## Pd14AlSn in No. 123
r²SCAN results
total magnetic moment: 0.00 μB per formula unit

## MnRhBi3 in No. 65
r²SCAN+rVV10 results
net moment: 0.00 μB per formula unit

## W5Co in No. 65
GGA-PBEsol results
remark: another spin order may be lower
total spin moment: 1.60 μB per formula unit

## MgRuGe in P4/nmm
GGA-PBE results
magnetic moment: 0.00 μB/formula unit

## LiFePO4 in Pnma
RPBE results
remark: not the ground state
magnetic moment: 4.00 μB/formula unit

## InMnVBr6 in No. 149
HISS results
remark: another spin order may be lower
net moment per formula unit: 7.01 μB

## Ag3CdIn4 in Amm2
r²SCAN+rVV10 results
net moment: 0.00 μB/formula unit

## KNaH2 in No. 166
rev-vdW-DF2 results
net moment per formula unit: 0.00 μB

## tetragonal Mn2B in No. 140
PBE0 results
magnetic moment: 6.95 μB/formula unit

## Y5IrSn3 in No. 62
r²SCAN results
net moment: 0.00 μB per formula unit

## SbAsS3 in No. 14
r²SCAN results
net magnetic moment per formula unit: 0.00 μB

## ScNb3C3 in No. 214
r²SCAN results
net moment: 0.00 μB/formula unit

## MnPt2Ni4 in No. 12
LDA results
remark: another spin order may be lower
net magnetic moment per formula unit: 6.16 μB

## Rb2ZrSe3 in C2/c
HSEsol results
net moment: 0.00 μB/formula unit

## UAsS in No. 129
TM results
magnetic moment: 2.39 μB per formula unit

## Sc2MnOs2Sn in No. 164
v2-sregTM results
remark: another spin order may be lower
total magnetic moment: 2.94 μB/formula unit